Simulation summary

Re3Se4Cl (P-1, No. 2) by r2SCAN meta-GGA => optical dielectric constant calculated with r2SCAN 9.49
SrGeNb2O8 (C2/m, No. 12) by DFT (PBEsol) => volume per atom 15 Å3/atom
Au2PtCa2 (C2/m, No. 12) by r2SCAN meta-GGA => average interband ε₂ between 800 and 2500 nm 25
Lu0.7In1.3Si2O7 (C2/m), random alloy by r2SCAN meta-GGA => heat of formation -2.8 eV/atom